| Crystal | Space group | Functional | Electron mobility averaged over all directions at room temperature [cm² V⁻¹ s⁻¹] | Basal-plane component of the electron mobility tensor at room temperature [cm² V⁻¹ s⁻¹] | Electron mobility (∥ c, 300 K) [cm² V⁻¹ s⁻¹] |
|---|---|---|---|---|---|
| CsLiTe | P-6m2 | PBEsol on HSE06 bands+SOC | 80.25 | 75.88 | 88.98 |